Task: estimate the r2SCAN+D3(BJ) result for Hf₃TaS₂TeSe₅ [Pm, #6].
Answer: formation energy per atom -1.37 eV/atom

Task: estimate the r2SCAN+rVV10 result for the NaBr(110)/AgAlSe₂(101) interface.
Answer: work of separation 0.479 J/m^2, smallest cross-interface atomic separation 2.40 angstrom and interfacial dipole energy -1.69 eV

Task: estimate the DFT-PBEsol result for CaAgZnSi₂ [F222, #22] (chemically ordered, F222).
Answer: DOS near E_F (about ±0.4 eV) 0.209 states/eV per atom and total energy with respect to the I4̄m2-ordered phase -1.106 meV per atom

Task: estimate the DFT-PBEsol result for Co2Ge [Pnma] (spins ferromagnetic).
Answer: DOS near E_F (about ±0.4 eV) 1.114 states/eV per atom, electron spin polarization in an energy window around E_F -14.96 % and highest spin magnetic moment among all atomic sites 0.518 μ_B

Task: estimate the DFT (r2SCAN) result for the (001) surface of BaCu9Ge4 [I4/mcm] (ending in 2 Cu over 2 Ge).
Answer: work function Φ 4.55 eV

Task: estimate the DFT (r2SCAN) result for Ca₂Au₃Si [Pmm2, #25].
Answer: electronic density of states N(E_F) with SO coupling 0.37 per eV per atom

Task: estimate the DFT (r2SCAN) result for V₃Mn₃Si₂ [R32, #155].
Answer: avg. spin mag. moment per V (own + induced) 0.82 μ_B and avg. spin mag. moment per Mn (own + induced) 1.67 μ_B

Task: estimate the r2SCAN+rVV10 result for the FePd(101)/TaBO₄(110) interface (remark: this method failed a lab check: work of separation).
Answer: work of separation 1.62 J/m^2